r2SCAN+U gives AgNiCl2F3 [C2/c] a ΔE to next VB (same spin) of 0.01 eV.
HSE06, on the structure from r2SCANh gives O$_4$PoTi [Cmc2$_1$] a high-frequency dielectric constant (HSE06) of 5.53.
r2SCAN gives AgAsO$_4$Sr [Imma] a hole eff. mass (a direction) of 0.68 m0, an effective hole mass along the crystallographic c axis of 1.9 m0 and a b-axis hole effective mass of 2.8 m0.
r2SCAN predicts that Mn3Co3Si2 [R3m] has a Mn 3d PDOS per atom integrated over occupied states of 5.8, a barycentre of the filled part of the Mn 3d band referenced to the Fermi energy of -2.87 eV, a Co 3d PDOS per atom integrated over occupied states of 7.9, a barycentre of the filled part of the Co 3d band referenced to the Fermi energy of -2.58 eV, a Si 3p PDOS per atom integrated over occupied states of 3.3 and a barycentre of the filled part of the Si 3p band referenced to the Fermi energy of -4.88 eV.